DFT results

compound, symmetry, case, theory, remark, result
BaO₆Ta₂, P3̄1m, Ti_Ta, r2SCAN with HSE06 band edges, further charges may be stable, no. of unpaired electrons for defect charge +1 0.00; no. of unpaired electrons for defect charge -1 0.00; no. of unpaired electrons for defect charge -2 1
N₃TaZn₂, Cmc2₁, V_Ta, r2SCAN with HSE06 band edges, further charges may be stable, no. of unpaired electrons for defect charge +1 0.00; no. of unpaired electrons for defect charge 0 1; no. of unpaired electrons for defect charge -1 0.00; no. of unpaired electrons for defect charge -3 2; no. of unpaired electrons for defect charge -4 1
HfO₄Ti, P1̄, vanadium at the hafnium position, r2SCAN with HSE06 band edges, further charges may be stable, no. of unpaired electrons for defect charge +1 0.00; no. of unpaired electrons for defect charge 0 1; no. of unpaired electrons for defect charge -1 2; no. of unpaired electrons for defect charge -2 3
AgCdCuSe₄Sn, I4̄, Fe_Sn, r2SCAN+rVV10 with HSE06 band edges, further charges may be stable, no. of unpaired electrons for defect charge 0 4; no. of unpaired electrons for defect charge -1 5
As₄CdMgSi₂, I4̄, V_Cd, r2SCAN with HSE06 band edges, -, no. of unpaired electrons for defect charge +2 0.00; no. of unpaired electrons for defect charge 0 2; no. of unpaired electrons for defect charge -1 1; no. of unpaired electrons for defect charge -2 0.00
Al₃NO₃, R3̄m, "Mg_Al, site 3a at 0 0 0", r2SCAN with HSE06 band edges, further charges may be stable, no. of unpaired electrons for defect charge 0 1; no. of unpaired electrons for defect charge -1 0.00
Ba3ZnNb2O9, P-3m1, "Zn on Ba's site, site 2d at 1/3 2/3 0.34", r2SCAN with HSE06 band edges, further charges may be stable, no. of unpaired electrons for defect charge +3 1; no. of unpaired electrons for defect charge +2 0.00; no. of unpaired electrons for defect charge 0 0.00
NaP, P2₁2₁2₁, "S_P, site 4a at 0.15 0.18 0.12", r2SCAN with HSE06 band edges, -, no. of unpaired electrons for defect charge +1 0.00; no. of unpaired electrons for defect charge 0 1; no. of unpaired electrons for defect charge -1 0.00